DFT results

m-ZrO2, Al atom occupying a Zr lattice site adjacent to a Sc atom occupying a Zr lattice site
functional: HSE06
remark: shallow levels aren't counted
lowest stable charge state q_min: -2 e